When interstitial Li in Bi7Ta3O18 [P1] is calculated with the study of a defect (r2SCAN, against HSE06's band edges, with one trapped carrier's self-interaction removed), the defect's formation energy in mid-gap, under the growth that favours it is 0.52 eV and the interstitial's formation energy in mid-gap, from its element is -2.01 eV. We ran the study of a defect (r2SCAN+rVV10, against HSE06's band edges) on Cd-site Pt (PtCd) in CdSnSbP [Cc] and found that its defect's formation energy in mid-gap, under the growth that favours it is 2.34 eV.